Calculated properties

## GdAl2 (space group Fd-3m)
DFT-r2SCAN results
cohesive energy: 4.31 eV atom⁻¹